Computed values

Compound, Symmetry, Method, Result
InNd4SbS9, "P43212, #96", SCAN, unit-cell volume 2896 Å³; number of atoms in the cell 120; volume per atom 24.13 Å³
TcMnBr6, "P312, #149", r2SCAN+U+rVV10, unit-cell volume (8 atoms) 228.4 Å³; volume per atom 28.55 Å³